DFT results

Task: estimate the r²SCAN + SOC result for RbKOs2O8 [I-4m2].
Answer: spin magnetisation 0.10 T

Q: What does r²SCAN + SOC give for ScCoIr [Imma]?
A: The spin magnetisation is 0.45 T.

Q: What does r²SCAN + SOC give for FePd12Pt3 [P4/mmm]?
A: The spin magnetisation is 0.40 T.

Q: What does r²SCAN + SOC give for VFeCoSn [F-43m]?
A: The spin magnetisation is 0.45 T.

Task: estimate the r²SCAN + SOC result for Ni3Pd2Cu [C2/m].
Answer: spin magnetisation 0.44 T

Task: estimate the r²SCAN + SOC result for MgCo2In5 [P42/m].
Answer: spin magnetisation 0.07 T

Q: What does r²SCAN + SOC give for HfFeGe [P4/nmm]?
A: The spin magnetisation is 0.62 T.

Q: What does r²SCAN + SOC give for Mn2HfAl [Fm-3m]?
A: The spin magnetisation is 1.03 T.

Q: What does r²SCAN + SOC give for Mn3C2 [R-3c]?
A: The spin magnetisation is 1.66 T.

Task: estimate the r²SCAN + SOC result for K2FeF6 [C2/m].
Answer: spin magnetisation 0.37 T

Task: estimate the r²SCAN + SOC result for Fe2CoPt8 [C2/m].
Answer: spin magnetisation 0.84 T

Q: What does r²SCAN + SOC give for FeCo14Ga [Cmmm]?
A: The spin magnetisation is 1.89 T.

Task: estimate the r²SCAN + SOC result for Co8Au [I4/mmm].
Answer: spin magnetisation 1.66 T

Task: estimate the r²SCAN + SOC result for Mn4Ni15Zn [P4/mmm].
Answer: spin magnetisation 1.22 T

Q: What does r²SCAN + SOC give for InV4Te8 [F-43m]?
A: The spin magnetisation is 0.23 T.

Q: What does r²SCAN + SOC give for ZnGaCr4S8 [F-43m]?
A: The spin magnetisation is 0.57 T.

Task: estimate the r²SCAN + SOC result for Fe8Ir [I4/mmm].
Answer: spin magnetisation 2.41 T

Q: What does r²SCAN + SOC give for C15 TaCo2 [Fd-3m]?
A: The spin magnetisation is 0.95 T.

Q: What does r²SCAN + SOC give for NbNi5 [F-43m]?
A: The spin magnetisation is 0.13 T.

Q: What does r²SCAN + SOC give for Hf3Fe8In [R3m]?
A: The spin magnetisation is 1.05 T.

Q: What does r²SCAN + SOC give for CoNi9Al2 [P-1]?
A: The spin magnetisation is 0.51 T.

Q: What does r²SCAN + SOC give for FeNi7Rh2 [P-1]?
A: The spin magnetisation is 1.01 T.

Q: What does r²SCAN + SOC give for Ni5Pd3 [P4/mmm]?
A: The spin magnetisation is 0.54 T.

Q: What does r²SCAN + SOC give for AlTi2Te4 [C2/m]?
A: The spin magnetisation is 0.18 T.

Task: estimate the r²SCAN + SOC result for Y4CoGa3 [Pmm2].
Answer: spin magnetisation 0.06 T

Task: estimate the r²SCAN + SOC result for Y6FeAl2 [P-62m].
Answer: spin magnetisation 0.06 T

Task: estimate the r²SCAN + SOC result for Ni2Pt3Ag [P-3m1].
Answer: spin magnetisation 0.33 T

Q: What does r²SCAN + SOC give for NbFeGa [Imma]?
A: The spin magnetisation is 0.63 T.

Q: What does r²SCAN + SOC give for CoPd2 [I4/mmm]?
A: The spin magnetisation is 0.78 T.

Q: What does r²SCAN + SOC give for ZrCoGe [P4/nmm]?
A: The spin magnetisation is 0.21 T.

Q: What does r²SCAN + SOC give for Co2Zn [I4/mmm]?
A: The spin magnetisation is 1.14 T.

Q: What does r²SCAN + SOC give for Ti4Co5Al [P4/mmm]?
A: The spin magnetisation is 0.35 T.